Calculated properties

Task: estimate the r²SCAN result for UMgSr$_2$O$_6$ (P2$_1$/c).
Answer: B/G 2.09, v$_l$ 5.54 km s⁻¹, transverse speed of sound 2.99 km s⁻¹, mean sound speed 3.34 km s⁻¹, Θ$_D$ 415 K and glass limit of κ$_{lat}$ 1.1 W/m-K

Q: What does r²SCAN+rVV10 give for C$_4$H$_{10}$N$_4$Si (P2$_1$)?
A: The B/G is 2.86, the v$_l$ is 3.26 km s⁻¹, the transverse speed of sound is 1.59 km s⁻¹, the mean sound speed is 1.79 km s⁻¹, the Θ$_D$ is 248 K and the glass limit of κ$_{lat}$ is 0.78 W/m-K.

Task: estimate the r²SCAN result for PtTm$_2$ (Pnma) (remark: metallic, and in good metals electrons carry most of the heat).
Answer: B/G 2.97, v$_l$ 3.09 km s⁻¹, transverse speed of sound 1.49 km s⁻¹, mean sound speed 1.67 km s⁻¹, Θ$_D$ 174 K and glass limit of κ$_{lat}$ 0.41 W/m-K

Q: What does r²SCAN give for Pt$_5$CrV$_4$ (P4/mmm) (remark: metallic, and in good metals electrons carry most of the heat)?
A: The B/G is 1.62, the v$_l$ is 5.25 km s⁻¹, the transverse speed of sound is 3.05 km s⁻¹, the mean sound speed is 3.39 km s⁻¹, the Θ$_D$ is 416 K and the glass limit of κ$_{lat}$ is 1.1 W/m-K.

Q: What does r²SCAN give for Pd$_3$Eu (Pm-3m) (remark: metallic, and in good metals electrons carry most of the heat)?
A: The B/G is 2.77, the v$_l$ is 3.91 km s⁻¹, the transverse speed of sound is 1.93 km s⁻¹, the mean sound speed is 2.17 km s⁻¹, the Θ$_D$ is 246 K and the glass limit of κ$_{lat}$ is 0.63 W/m-K.

Q: What does r²SCAN give for Ni$_2$Mg$_3$Ca$_2$ (C2/m) (remark: metallic, and in good metals electrons carry most of the heat)?
A: The B/G is 2.14, the v$_l$ is 5.05 km s⁻¹, the transverse speed of sound is 2.71 km s⁻¹, the mean sound speed is 3.03 km s⁻¹, the Θ$_D$ is 325 K and the glass limit of κ$_{lat}$ is 0.76 W/m-K.

Task: estimate the r²SCAN result for Bi2MgZrO6 (R3).
Answer: B/G 2.51, v$_l$ 4.12 km s⁻¹, transverse speed of sound 2.10 km s⁻¹, mean sound speed 2.35 km s⁻¹, Θ$_D$ 293 K and glass limit of κ$_{lat}$ 0.81 W/m-K

Task: estimate the r²SCAN result for MgBF$_5$ (C2/c).
Answer: B/G 1.35, v$_l$ 5.00 km s⁻¹, transverse speed of sound 3.05 km s⁻¹, mean sound speed 3.37 km s⁻¹, Θ$_D$ 443 K and glass limit of κ$_{lat}$ 1.2 W/m-K

Q: What does r²SCAN give for HfPd$_2$F$_8$ (C2/m)?
A: The B/G is 2.56, the v$_l$ is 3.63 km s⁻¹, the transverse speed of sound is 1.84 km s⁻¹, the mean sound speed is 2.06 km s⁻¹, the Θ$_D$ is 255 K and the glass limit of κ$_{lat}$ is 0.70 W/m-K.

Task: estimate the r²SCAN result for Rb2ZnF5 (P4/mmm).
Answer: B/G 1.77, v$_l$ 3.47 km s⁻¹, transverse speed of sound 1.97 km s⁻¹, mean sound speed 2.19 km s⁻¹, Θ$_D$ 247 K and glass limit of κ$_{lat}$ 0.59 W/m-K

Task: estimate the r²SCAN result for Cu$_6$Pd$_{12}$Mn (R-3) (remark: metallic, and in good metals electrons carry most of the heat).
Answer: B/G 3.48, v$_l$ 4.70 km s⁻¹, transverse speed of sound 2.14 km s⁻¹, mean sound speed 2.42 km s⁻¹, Θ$_D$ 299 K and glass limit of κ$_{lat}$ 0.86 W/m-K